formula  symmetry  theory  hole-band spin splitting [meV]  linear-in-k valence-band spin-splitting parameter [eV Å]  Δ_SO (conduction band) [eV]  spin-splitting energy ΔE (CB) [meV]
Sr4Zr4O11  Pm  r2SCAN+SOC  0.00  0.08  0.069  0.00